DFT results

PBEsol run on SrScIn(100) (P4/nmm), 4.9 Å film finished: DOS within ~0.2 eV of EF = 0.913 states/eV per atom
PBEsol run on LuB₂C(100) (Pbam), 13.3 Å film finished: DOS within ~0.2 eV of EF = 0.213 states/eV per atom
r2SCAN run on Fe₂Co₃Pt₄(001) (C2/m), 22.5 Å film finished: DOS within ~0.2 eV of EF = 0.562 states/eV per atom, spin polarization near EF = -52.71 %, max. atomic spin moment ms = 3.343 μ_B
LDA (VWN) run on Cu₂Ga₃ (P-3m1), +2.25% uniaxial strain along [0001], other dimensions held finished: DOS within ~0.2 eV of EF = 0.371 states/eV per atom
r2SCAN run on LuZrTi₂P₂ (I4mm), +0.75% biaxial strain in the (001) plane finished: DOS within ~0.2 eV of EF = 0.696 states/eV per atom, elastic strain energy = 1.729 meV per atom, avg. in-plane stress (+ = tension) = 2.066 GPa
vdW-DF2 run on Sr2Co2GeSi (P4mm), on the lattice of Sr2Rh2GeSi finished: DOS within ~0.2 eV of EF = 1.024 states/eV per atom
PBEsol run on NbPtIn (P-62m), on the lattice of ZrPtIn finished: DOS within ~0.2 eV of EF = 1.283 states/eV per atom
r²SCAN+SOC run on Sr2N2Cl (C2/c), (010) surface, 4.1 Å film finished: DOS within ~0.2 eV of EF = 0.434 states/eV per atom
r2SCAN run on Y₅Cu₄Al (P4/mmm), on the lattice of Sc5Cu4Al finished: DOS within ~0.2 eV of EF = 0.458 states/eV per atom, Hill shear modulus = 52.62 GPa, E_Hill = 141.2 GPa, single-crystal elastic constant C11 = 190.3 GPa, single-crystal elastic constant C12 = 124.8 GPa, single-crystal elastic constant C13 = 129.7 GPa
LDA run on Sr₃Al₂Ge₂ (Immm) finished: DOS within ~0.2 eV of EF = 0.289 states/eV per atom
HSE06 run on ZrNbAl₄ (F-43m) finished: DOS within ~0.2 eV of EF = 0.352 states/eV per atom
HISS run on HfMnIrRh(110) (F-43m), 4.4 Å film finished: DOS within ~0.2 eV of EF = 0.326 states/eV per atom, spin polarization near EF = 11.75 %, max. atomic spin moment ms = 4.425 μ_B
HSE06 run on ZrNiCuAl (P-3m1) finished: DOS within ~0.2 eV of EF = 0.406 states/eV per atom, Hill shear modulus = 70.48 GPa, E_Hill = 181.4 GPa, single-crystal elastic constant C11 = 252.2 GPa, single-crystal elastic constant C12 = 93.28 GPa, single-crystal elastic constant C13 = 88.24 GPa
vdW-DF run on Sr₃ZnIn (Cmcm) finished: DOS within ~0.2 eV of EF = 0.617 states/eV per atom
r2SCAN run on YNi₂GeAs (I4mm), on the lattice of YNi2GeP finished: DOS within ~0.2 eV of EF = 0.414 states/eV per atom
r²SCAN+D3(BJ)+SOC run on HfVS₄ (C2/m) finished: DOS within ~0.2 eV of EF = 0.328 states/eV per atom, max. atomic spin moment ms = 1.240 μ_B, highest atom-resolved orbital moment mL in absolute value = 0.017 μ_B